{"formula": "Cd(0001) coating on YAlO3(100)", "xc": "r2SCAN+rVV10 with HSE06 band edges", "electron barrier [eV]": 3.08}
{"formula": "Cu3Au(111)–WS2 monolayer interface", "xc": "r2SCAN+rVV10 with HSE06 band edges", "remark": "this method failed a lab check: a barrier's change between two contacts, against spectra", "electron barrier [eV]": 0.645, "hole barrier [eV]": 1.421}
{"formula": "Pd(001) on Ta3N5(110) (pseudobrookite structure)", "xc": "r2SCAN+rVV10 with HSE06 band edges", "electron barrier [eV]": 0.80}
{"formula": "CuPd(110) coating on MgCO3(10−14)", "xc": "r2SCAN+rVV10 with HSE06 band edges", "electron barrier [eV]": 2.98}
{"formula": "interface between VIr and CdTe(001)", "xc": "r2SCAN with HSE06 band edges", "remark": "this method failed its lab check", "electron barrier [eV]": 0.47, "hole barrier [eV]": 0.77}
{"formula": "interface between Mo and InAlP2(110)", "xc": "r2SCAN with HSE06 band edges", "remark": "this method failed a lab check: a barrier's change between two contacts on one III–V crystal; this method failed a lab check: a barrier's change between two nitrides or other such compounds on Si or Ge", "electron barrier [eV]": 0.97, "hole barrier [eV]": 1.26}
{"formula": "tetragonal FePt(100) on top of perovskite GdGaO3(100), coincidence cell 3", "xc": "r2SCAN+rVV10 with HSE06 band edges", "remark": "this method failed a lab check: a barrier's change between two metals on one substrate; 4f levels left out", "electron barrier [eV]": 2.29, "hole barrier [eV]": 3.53}
{"formula": "Be(0001) coating on LiYF4(112)", "xc": "r2SCAN+rVV10 with HSE06 band edges", "electron barrier [eV]": 4.40}